Simulation summary

We ran r2SCAN on monoclinic calcium metaborate (CaB2O4) (space group C2) and found that its electronic dielectric constant is 2.74, its min ω_opt(Γ) is 142 cm^-1 and its highest Γ-point phonon frequency including LO–TO splitting is 1606 cm^-1.
When B1 lithium fluoride is calculated with GW (G0W0 from PBEsol), the calculated VBM–CBM gap is 13.63 eV. Measurements on it find a band gap of 13.6 eV (NaCl structure).
When NaAgMgTe2 (space group Pmc21) is calculated with r²SCAN+rVV10, the theoretical density is 4.77 g/cm3, the energy above the lowest-energy combination of other phases is 51 meV atom⁻¹ and the cohesive energy of the solid is 2.97 eV per atom.
When orthorhombic V4SiB4 (space group Immm) is calculated with PBE, the theoretical density is 5.39 g/cm3, the energy above the lowest-energy combination of other phases is 96 meV atom⁻¹, the cohesive energy of the solid is 6.36 eV per atom and the DOS at EF is 0.82 per eV per atom.
When orthorhombic K-Au-Sn compound KAu2Sn3 (space group Cmcm) is calculated with the learned potential PET-MAD, at its own relaxed structure and not DFT's, the MLIP-relaxed volume is 29.21 Å3/atom, the MLIP formation energy is -0.144 eV per atom and the energy relative to competing phases (MLIP) is 116 meV atom⁻¹.
When Rh4Hg3Sn (space group Im-3m) is calculated with r2SCAN, the net magnetic moment μ is 0.00 μB/atom.
We ran r²SCAN+rVV10 on tetragonal Mn-Fe-Al compound Mn5FeAl2 (space group P-4m2) and found that its theoretical density is 6.16 g/cm3, its cohesive energy of the solid is 3.89 eV per atom and its DOS at EF is 0.534 per eV per atom.
We ran r²SCAN+rVV10 on orthorhombic MnSbO4 (space group Cmmm) and found that its cell volume per atom is 11.2 Å3/atom.
When orthorhombic rubidium lithium aluminum fluoride RbLi2AlF6 (space group Immm) is calculated with r2SCAN, the calculated VBM–CBM gap is 7.88 eV.
When rhombohedral silver cobalt oxide (AgCoO2) (space group R-3m) (+0.75% uniaxial deformation along [0001]) is calculated with r2SCAN, the calculated Eg^dir is 1.264 eV.
When hexagonal titanium beryllium carbide TiBeC (space group P-6m2) is calculated with r2SCAN, the theoretical density is 4.42 g/cm3, the energy above the lowest-energy combination of other phases is 6 meV atom⁻¹, the cohesive energy of the solid is 6.04 eV per atom and the DOS at EF is 0.07 per eV per atom.
We ran PBEsol on cubic Sc-Rh compound ScRh3 (space group Pm-3m) and found that its Hill-averaged Poisson ratio is 0.308, its longitudinal wave speed cL in a polycrystal is 5.778 km s⁻¹, its polycrystalline transverse sound velocity is 3.042 km s⁻¹ and its Debye temperature from elastic constants is 415.1 K.
When tetragonal K-La-Mg-Pb compound KLaMg2Pb2 (space group P4/nmm) (NSP calculation) is calculated with r2SCAN, the theoretical density is 5.62 g/cm3, the cohesive energy of the solid is 2.80 eV per atom and the DOS at EF is 0.38 per eV per atom.
When Fe2CoIr (space group P4/mmm) is calculated with r²SCAN+rVV10, the net magnetic moment μ is 2.28 μB/atom.
We ran PBEsol on 3R-copper gallium oxide ((0001)-plane biaxial strain: -1.2%) (remark: doubtful) and found that its κph ∥ c at room temperature is 46.83 W/m·K and its κl,avg (300 K, no isotope scattering) is 32.21 W/m·K.
We ran r2SCAN on rhombohedral sodium vanadium fluoride NaVF6 (space group R-3) and found that its theoretical density is 3.17 g/cm3, its energy above the lowest-energy combination of other phases is 38 meV atom⁻¹ and its cohesive energy of the solid is 4.37 eV per atom.
When CaMg2Bi2 (space group P-3m1) is calculated with LDA, the electron effective mass m* is 0.28 m_0.
We ran r2SCAN on hexagonal K-Ba-Ag compound KBa2Ag6 (space group P6/mmm) and found that its ΔEf is -0.17 eV per atom.
When trigonal Zr-Ta-Tc-Os compound ZrTa2Tc2Os (space group P-3m1) is calculated with r2SCAN, the cell volume per atom is 16.4 Å3/atom.
When ZnB2N2 (space group P-3m1) (wavelength: 633, thickness: 10) is calculated with PBEsol, the lowest principal plasma energy is 0.01 eV, the optical transmission window width above the lowest-energy plasmon is 0.22 eV, the reflectance R at λ = 633 nm is 25 %, the −ε1/ε2 at 633 nm is 0.00, the color coordinate L* is 64 and the redness (a*) is -14.
We ran r2SCAN on hexagonal iron tungsten nitride FeWN2 (space group P6_3/mmc) and found that its theoretical density is 11.36 g/cm3, its energy above the lowest-energy combination of other phases is 78 meV atom⁻¹, its cohesive energy of the solid is 5.88 eV per atom and its DOS at EF is 0.22 per eV per atom.
When Ti2CS (space group P63/mmc) is calculated with PBE, the near-Fermi-level density of states (DOS, window half-width ≈ 0.2 eV) is 0.249 states/eV per atom.
We ran r²SCAN+D3(BJ)-ATM on a free-standing 2D crystal of hexagonal zinc indium sulfide (space group P6_3mc) (1 monolayer) and found that its energy of cleavage is 0.50 J m-2.
When rhombohedral indium gallium nitride InGaN2 (space group R-3m) is calculated with GFN1-xTB (tight binding), the cell volume per atom is 12.6 Å3/atom.